Ag2ZnSnTe4 [I-4], N on Te's site, in the growth that favours it most
functional: r²SCAN+rVV10 with HSE06 band edges
formation energy with Fermi level in mid gap: 3.26 eV

Sr2ScAlO5 [Ima2]
functional: r²SCAN
distance to the next valence band: 0.06 eV

Sc2Pd3Si2 [Pbam]
functional: r²SCAN
permittivity at 633 nm (ε1): 0.80
permittivity at 633 nm (ε2): 20

LiSr2NH2 [Pnma]
functional: r²SCAN with spin–orbit coupling
remark: The holes are so heavy that they may hop rather than move in bands, which the calculation assumes
undoped Seebeck coefficient (a, 900 K): -971 μV/K
undoped Seebeck coefficient (b, 900 K): -367 μV/K

scheelite-type NaReO4
functional: r²SCAN
energy of formation: -1.98 eV/atom
observed: formation enthalpy -1043.5 kJ/mol

Na3Mg2NpO6 [C2/m]
functional: r²SCAN
mean electron mass: 10.00 m_e

CuMnSnS4 [Imma], evaluated at temperature T = 600 K
functional: r²SCAN
remark: metallic, and in good metals electrons carry most of the heat; the lattice part leaves out scattering by electrons, so may be too high
lattice thermal conductivity (a): 2.5 W/(m K)
lattice thermal conductivity (b): 2.9 W/(m K)
lattice thermal conductivity (c): 2.5 W/(m K)

Ga2SnSi3O11 [P1]
functional: rVV10
lowest optical phonon at the zone centre (negative if imaginary): 59.65 cm⁻¹

rutile GeO2 [P42/mnm], germanium vacancy defect next to antimony at the germanium position (VGe–SbGe)
functional: HSE
remark: the host may rearrange around Sb_Ge–v_Ge(+3); a lower state of Sb_Ge–v_Ge(+3) may be missing
net spin moment (charge +3): 2 μB

CH3CoNa3O7P2(100) [P21/m], terminated by O (out of PO), with 2 H, C, P (out of PO) and Na beneath
functional: r²SCAN+rVV10
tensile surface stress averaged over directions: -0.2 N/m

m-HfO2, tin at the hafnium position next to calcium at the hafnium position (SnHf–CaHf)
functional: HSE
remark: some electrons of Ca_Hf–Sn_Hf(-4) may be the host's own
transition level above valence band (-2/-4): 4.92 eV
transition level below conduction band (-2/-4): 0.77 eV

Ta2O5 [C2/m], evaluated at temperature T = 300 K
functional: r²SCAN
lattice thermal conductivity (a): 6.6 W/(m K)
lattice thermal conductivity (b): 9.3 W/(m K)
lattice thermal conductivity (c): 18 W/(m K)
observed: Ta2O5 (phase not stated): thermal conductivity 0.12 W/(m K) (cross-plane, 0.5-2.0 um sputtered film on silicon), thermal conductivity 0.2 W/(m K) (thin film coating, photothermal displacement)